Formula & Symmetry & System & observed & Method & Remark & Result \\
\hline
Mg3Mn2HgTe6 & P3m1 & - & - & MACE-MPA-0 (machine-learned potential) & not the ground state & volume 34.7 Å³ per atom \\
ZnIn3As3Se & R3m & neutral In vacancy & - & r²SCAN+rVV10 & - & net moment change per monovacancy (ΔM$_{vac}$) 1 Bohr magnetons \\
monoclinic Rh$_4$Sn$_3$As & Pm & point defect Pd$_{\mathrm{Rh}}$ (next to 1 As, 2 Rh and 5 Sn), substitution level 1/16 & - & HSE06 hybrid DFT & - & ΔE$_{sub}$ -0.17 eV \\
spinel Y$_2$MgS$_4$ & Fd$\bar{3}$m & point defect Ca$_{\mathrm{Y}}$ & - & r²SCAN with HSE06 band edges & further charges may be stable & number of unpaired electrons per defect of charge 0 1; number of unpaired electrons per defect of charge -1 0.00 \\
monoclinic Rb$_2$HgMnBr$_6$ & C2/m & - & - & r²SCAN+U+rVV10 & - & volume 31.2 Å³ per atom \\
hexagonal MoCo$_5$ & P$\bar{6}$2m & (10$\bar{1}$0) surface plane, t$_{film}$ = 11.3 Å & - & DFT (PBEsol) & - & calculated bandgap energy 0.00 eV \\
orthorhombic ScAsO$_4$ & Cmcm & - & - & SevenNet-l3i5 (machine-learned potential) & - & volume 13.4 Å³ per atom \\
hexagonal CeCuSi & P6$_3$/mmc & - & - & r2SCAN meta-GGA & - & K$_0$ 79 GPa \\
monoclinic Hg$_2$P$_3$Cl & C2/c & T/K = 300 & - & r2SCAN meta-GGA & - & frequency at 50% cumulative lattice thermal conductivity for 100 nm grains 59 cm^-1; frequency at 90% cumulative lattice thermal conductivity for 100 nm grains 262 cm^-1 \\
junction between Zn$_{0.5625}$Cd$_{0.4375}$Se and MgS on Zn$_{0.625}$Cd$_{0.375}$Se(001) & - & - & - & HSE06+SOC & - & band offset CBM(second layer) − CBM(first layer) 1.10 eV; band offset VBM(first layer) − VBM(second layer) 1.44 eV; calculated band gap E$_g$ of the first layer 1.80 eV; calculated band gap E$_g$ of the second layer 4.33 eV \\
hexagonal Sc$_3$Ru$_2$PdIn$_3$ & P$\bar{6}$2m & - & - & r2SCAN meta-GGA & - & unscreened Drude plasma energy 3.42 eV; minimum unscreened plasma energy over polarizations 3.17 eV; lowest plasmon energy 11.29 eV; solar absorptivity of the opaque material 41 %; fraction of daylight transmitted by a 10-nm-thick film 26 %; width of the photon-energy range with hyperbolic dispersion 0.00 eV \\
cubic ordered Mg$_{0.75}$Zn$_{0.25}$O & Pm$\bar{3}$m & - & - & r²SCAN+rVV10 & - & volume 9.3 Å³ per atom \\
rhombohedral KSr$_3$IrO$_6$ & R$\bar{3}$c & - & - & r2SCAN meta-GGA & - & net magnetization 0.00 μ_B/atom \\
monoclinic Gd(IO$_3$)$_3$ & P2$_1$/c & - & - & HSE06 hybrid DFT & - & calculated minimum direct energy gap 4.99 eV; calculated SOC-corrected band gap 4.90 eV \\
orthorhombic SrCaCrF$_7$ & Pnma & - & - & r²SCAN+U & - & electric field gradient V$_{zz}$ at Sr 6.58 ×10²¹ V/m²; quadrupole asymmetry parameter for strontium 0.34; Sr quadrupolar coupling magnitude 48.5 MHz; highest-frequency Sr NQR line 8.01 MHz; electric field gradient V$_{zz}$ at Ca -2.13 ×10²¹ V/m²; quadrupole asymmetry parameter for calcium 0.37 \\
trigonal Li$_2$MoF$_6$ & P312 & ε$_{biax}$ = -1.5% in the (0001) plane & - & WC & - & net magnetization 0.22 μ_B/atom \\
cubic Pu(BH$_4$)$_3$ & Fm$\bar{3}$c & - & - & r2SCAN meta-GGA & - & size of the spin moment per plutonium atom with spin-orbit interaction included 4.25 Bohr magnetons \\
monoclinic LaCuO$_2$ & C2/m & - & - & M06-SX & - & calculated bandgap energy 4.21 eV \\
triclinic NiCr$_3$P$_6$Te$_2$O$_{24}$ & P1 & - & - & r²SCAN+U & - & stiffness matrix element C$_{45}$ -1.4 GPa; stiffness matrix element C$_{46}$ -0.4 GPa; stiffness matrix element C$_{56}$ -1.7 GPa \\
monoclinic RbCaVS$_4$ & P2$_1$/m & - & - & r²SCAN+rVV10 & - & electric field gradient V$_{zz}$ at Rb 2.03 ×10²¹ V/m²; quadrupole asymmetry parameter for rubidium 0.74; Rb quadrupolar coupling magnitude 6.56 MHz; highest-frequency Rb NQR line 3.57 MHz; electric field gradient V$_{zz}$ at Ca 2.04 ×10²¹ V/m²; quadrupole asymmetry parameter for calcium 0.47 \\
tetragonal Tl$_2$AsOF$_5$ & I4mm & - & - & r²SCAN+SOC & - & r2SCAN gap with SOC 3.55 eV \\
SrPdF6 & R-3 & neutral Pd interstitial, 32-atom cell, from the pure elements & - & DFT-LDA & doubtful: it includes the strain energy of another functional's geometry & defect formation enthalpy ΔH$_f$ 1.88 eV \\
monoclinic BaMo$_2$O$_4$(PO$_4$)$_2$ & P2$_1$/c & conduction electrons & - & HSE06+SOC & The electrons are so heavy that they may hop rather than move in bands, which the calculation assumes & maximum PF/τ at room temperature 11 ×10¹⁰ W/(m K² s); maximum PF/τ at 600 K 15 ×10¹⁰ W/(m K² s); maximum PF/τ at 900 K 15 ×10¹⁰ W/(m K² s) \\
monoclinic Na$_2$Te$_2$O$_5$ & C2/c & point defect O$_{\mathrm{i}}$, growth conditions most conducive to defect formation & - & r²SCAN with HSE06 band edges & further charges may be stable & formation energy at the VBM for charge state 0 1.03 eV; formation energy at the VBM for charge state -1 3.21 eV; formation energy at the VBM for charge state -2 5.94 eV \\
CaCu(AsO4)(OH) & P212121 & - & - & r²SCAN+U & - & electric field gradient V$_{zz}$ at Ca -1.84 ×10²¹ V/m²; quadrupole asymmetry parameter for calcium 0.59; Ca quadrupolar coupling magnitude 1.81 MHz; highest-frequency Ca NQR line 0.374 MHz; electric field gradient V$_{zz}$ at Cu -15.4 ×10²¹ V/m²; quadrupole asymmetry parameter for copper 0.94 \\
NpK₂RbCl₆ & P2₁/c & - & - & r²SCAN+U & - & calculated minimum direct energy gap 2.86 eV; calculated SOC-corrected band gap 2.80 eV \\
cubic Rb$_3$TaTe$_4$ & I$\bar{4}$3m & - & - & r²SCAN+rVV10 & - & hole eff. mass (directional harmonic avg.) 0.873 mₑ \\
tetragonal La$_2$ZnAl$_7$ & P4mm & - & - & r2SCAN meta-GGA & - & minimum zinc–aluminum bond distance d$_{min}$ 2.48 angstrom; smallest aluminum–aluminum separation d$_{min}$ 2.56 angstrom; minimum lanthanum–aluminum bond distance d$_{min}$ 3.30 angstrom \\
tetragonal Ag$_3$SbO$_4$ & P4$_1$22 & - & - & r²SCAN, harmonic & - & ω$_{max}$(Γ) (r2SCAN, no LO-TO splitting) 632 cm^-1; largest imaginary phonon frequency (r2SCAN, given as negative, 0 if none) -23 cm^-1; minimum optical phonon frequency at q = 0 (r2SCAN, imaginary given as negative) -23 cm^-1; phonon cutoff frequency from r2SCAN 635 cm^-1; lowest cell-doubling phonon frequency (r2SCAN, negative if imaginary) -18 cm^-1 \\
amorphous gallium indium zinc oxide (Ga$_{0.5}$In$_{0.43}$Zn$_{0.07}$O$_{1.465}$) & - & - & - & r²SCAN+rVV10 & a learned potential made the glass & ε$_∞$ 4.04; ε$_{static}$ 13.7 \\
trigonal Hf$_2$Nb$_3$N$_4$ & P$\bar{3}$m1 & - & - & PET-OMat-S (machine-learned potential) & - & elastic stiffness c11 407.6 GPa; elastic stiffness c12 153.2 GPa; elastic stiffness c13 178.8 GPa; elastic stiffness c33 363.6 GPa; elastic stiffness c44 -13.29 GPa \\
ramsdellite-type TiO$_2$ & - & (100) surface plane, terminated by O over Ti, from the bulk band edges & TiO2 (anatase, I41/amd): surface ionisation energy 7.3 eV (valence band maximum relative to vacuum) & r2SCAN meta-GGA & - & surface ionisation energy 8.20 eV \\